First-principles data

crystal; symmetry; case; theory; remark; result
Ba2O2F6; P-1; -; r²SCAN; -; "hydrostatic pressure coefficient of the energy gap 53.2 meV/GPa; calculated band gap volume deformation potential -1.80 eV; calculated slope of the minimum direct gap vs. ln(V/V_0) -1.80 eV; slope of ln(magnetic moment) vs. ln(volume) 0.35; B 33.9 GPa"
β-Al0.25Ga1.75O3/β-Al1.5In0.5O3 on β-AlGaO3(001); -; -; a dielectric-dependent hybrid + SOC; this method failed a lab check: barrier for holes; ΔE_v (β-Al0.25Ga1.75O3 relative to β-Al1.5In0.5O3) 0.181 eV
HfZrMo4O16; C2; -; HSE03; -; calculated band-gap energy 4.12 eV
LiAgTcBr6; P-31c; -; r2SCAN+rVV10; -; asymptotic Curie temperature -55 K
AlGaAg; P3m1; -; r²SCAN; -; calculated band-gap energy 0.00 eV
SnBa3TeS4; Cmcm; point defect Sb_Sn; DD-RSH-CAM; further charges may be stable; "ε(1+/1-) − E_v 2.05 eV; E_c − ε(1+/1-) 1.32 eV"
InFe2CuSe4; I-42m; -; r²SCAN; -; bulk elastic modulus 61 GPa
Sr4SBr6; P4_2/nmc; -; r2SCAN+rVV10; -; electron effective mass 0.37 m0
MoO5As; Cc; -; r2SCAN+U; -; "ρ 4.22 g/cm³; energy relative to competing phases 21 meV per atom"
Fd-3m Ge(111) on P-31m CaSb2O6(10-11); -; -; r2SCAN+rVV10 with HSE06 band edges; -; "ΔE_v (Ge relative to CaSb2O6) 4.01 eV; ΔE_c (Ge relative to CaSb2O6) -0.12 eV"
PdReO4; P2_1/c; -; PBEsol; -; formation energy per atom -1.11 eV atom⁻¹
Pd3NiCa2; R-3m; -; r²SCAN; -; "calcium electric field gradient (V_zz) -0.16 ×10²¹ V/m²; quadrupole asymmetry parameter for calcium 0.00; magnitude of the Ca quadrupole coupling constant 0.158 MHz; position of the highest-frequency peak in the calcium NQR spectrum 0.034 MHz; nickel electric field gradient (V_zz) -1.05 ×10²¹ V/m²; quadrupole asymmetry parameter for nickel 0.00"
Sr3Au3Zn8; C2/m; -; r²SCAN; -; "ε_2 at 3 eV excluding the intraband (Drude) term 8.5; ε_2 at 5 eV excluding the intraband (Drude) term 5.1"
Al3Rh2Fe; P4/mmm; -; optB86b-vdW; -; volume per atom 12.7 Å³/atom
CH3N4NaO2; P2_1/c; -; HSE06; -; "calculated smallest direct band-gap energy E_g,dir 5.28 eV; calculated band gap including spin-orbit coupling 5.28 eV"
Bi2Mg2RbK; P4mm; -; LDA; -; electron effective mass 0.05 m0